Simulation summary

With TASK, we obtain for NaLiZnTe2 (P3m1) a theoretical E$_{g}$^dir − E$_{g}$ (TASK) of 0.00 eV.